When BaAuGa₂Ge (No. 107) is calculated with r²SCAN, the electrons per atom (filled shells, Ga 4p) is 2.2, the band centre from the Fermi level (filled shells, Ga 4p) is -3.46 eV, the electrons per atom (filled shells, Ge 4s) is 1.5, the band centre from the Fermi level (filled shells, Ge 4s) is -8.33 eV, the electrons per atom (filled shells, Ge 4p) is 3.1 and the band centre from the Fermi level (filled shells, Ge 4p) is -2.86 eV.
When Ba₄PdPtCl₂ (No. 10) is calculated with r2SCAN+rVV10, the electrons per atom (filled shells, Cl 3p) is 5.8 and the band centre from the Fermi level (filled shells, Cl 3p) is -5.97 eV.
We ran r²SCAN on Zr2Nb4Au3C3 (C2/c) and found that its electrons per atom (filled shells, C 2p) is 3.2 and its band centre from the Fermi level (filled shells, C 2p) is -4.13 eV.
When LaMgZn (P-6m2) is calculated with r²SCAN, the electrons per atom (filled shells, La 5d) is 3.0, the band centre from the Fermi level (filled shells, La 5d) is -1.48 eV, the electrons per atom (filled shells, La 4f) is 0.1, the band centre from the Fermi level (filled shells, La 4f) is -0.82 eV, the electrons per atom (filled shells, Zn 3d) is 10 and the band centre from the Fermi level (filled shells, Zn 3d) is -7.11 eV.
When Ca₂VWO₆ (No. 87) is calculated with r2SCAN+U, the electrons per atom (filled shells, V 3d) is 3.1, the band centre from the valence band top (filled shells, V 3d) is -2.83 eV, the electrons per atom (filled shells, W 5d) is 3.3, the band centre from the valence band top (filled shells, W 5d) is -5.60 eV, the electrons per atom (filled shells, O 2p) is 5.1 and the band centre from the valence band top (filled shells, O 2p) is -4.71 eV.
We ran r²SCAN on Sc₂AlGe₂ (No. 127) and found that its electrons per atom (filled shells, Ge 4p) is 3.1 and its band centre from the Fermi level (filled shells, Ge 4p) is -3.74 eV.
When Sc₆RuGe₂ (No. 189) is calculated with r²SCAN, the electrons per atom (filled shells, Ge 4p) is 3.5 and the band centre from the Fermi level (filled shells, Ge 4p) is -2.45 eV.
We ran r2SCAN+rVV10 on K₂AuSbBr₆ (No. 1) and found that its electrons per atom (filled shells, K 3p) is 6.0, its band centre from the valence band top (filled shells, K 3p) is -12.95 eV, its electrons per atom (filled shells, Au 5d) is 9.7, its band centre from the valence band top (filled shells, Au 5d) is -2.31 eV, its electrons per atom (filled shells, Sb 5s) is 1.9 and its band centre from the valence band top (filled shells, Sb 5s) is -7.71 eV.